Simulation summary

Ni2CoCl6 (C2/m)
functional: r²SCAN+U+rVV10
⟨q$_{Bader}$⟩(Ni): 1.16 e
⟨q$_{Bader}$⟩(Co): 1.26 e
⟨q$_{Bader}$⟩(Cl): -0.60 e

La$_{3}$Mg$_{7}$Pd$_{4}$ (C2/m)
functional: r2SCAN
⟨q$_{Bader}$⟩(La): 1.30 e
⟨q$_{Bader}$⟩(Mg): 1.13 e
⟨q$_{Bader}$⟩(Pd): -2.96 e

GdYO$_{2}$ (R$\bar{3}$m)
functional: r2SCAN
⟨q$_{Bader}$⟩(Gd): 0.78 e
⟨q$_{Bader}$⟩(Y): 2.19 e
⟨q$_{Bader}$⟩(O): -1.49 e

Ti$_{11}$Ni$_{4}$ (P4$_{2}$/mnm)
functional: r2SCAN
⟨q$_{Bader}$⟩(Ti): 0.69 e
⟨q$_{Bader}$⟩(Ni): -1.90 e

Mg2InSb2 (P-3m1)
functional: r²SCAN+rVV10
⟨q$_{Bader}$⟩(Mg): 1.52 e
⟨q$_{Bader}$⟩(In): 0.54 e
⟨q$_{Bader}$⟩(Sb): -1.80 e

La3Cu4Ga7 (C2/m)
functional: r2SCAN
⟨q$_{Bader}$⟩(La): 1.42 e
⟨q$_{Bader}$⟩(Cu): -0.39 e
⟨q$_{Bader}$⟩(Ga): -0.38 e

Ag$_{9}$AlS$_{6}$ (P1)
functional: r2SCAN
⟨q$_{Bader}$⟩(Ag): 0.38 e
⟨q$_{Bader}$⟩(Al): 2.34 e
⟨q$_{Bader}$⟩(S): -0.97 e

Rb$_{2}$MoSe$_{3}$ (C2/m)
functional: r²SCAN+rVV10
⟨q$_{Bader}$⟩(Rb): 0.82 e
⟨q$_{Bader}$⟩(Mo): 1.11 e
⟨q$_{Bader}$⟩(Se): -0.91 e

Mg3FeO4 (P21/m)
functional: r²SCAN+U
⟨q$_{Bader}$⟩(Mg): 1.74 e
⟨q$_{Bader}$⟩(Fe): 1.40 e
⟨q$_{Bader}$⟩(O): -1.66 e

Sc$_{3}$Ni$_{2}$In$_{4}$ (P$\bar{6}$)
functional: r2SCAN
⟨q$_{Bader}$⟩(Sc): 1.49 e
⟨q$_{Bader}$⟩(Ni): -1.20 e
⟨q$_{Bader}$⟩(In): -0.51 e

Rb7NaGe8 (Pa-3)
functional: r2SCAN
⟨q$_{Bader}$⟩(Rb): 0.74 e
⟨q$_{Bader}$⟩(Na): 0.78 e
⟨q$_{Bader}$⟩(Ge): -0.75 e

Pb$_{2}$CuUSe$_{5}$ (Cmc2$_{1}$)
functional: r²SCAN+rVV10
⟨q$_{Bader}$⟩(Pb): 0.98 e
⟨q$_{Bader}$⟩(Cu): 0.40 e
⟨q$_{Bader}$⟩(U): 1.95 e
⟨q$_{Bader}$⟩(Se): -0.86 e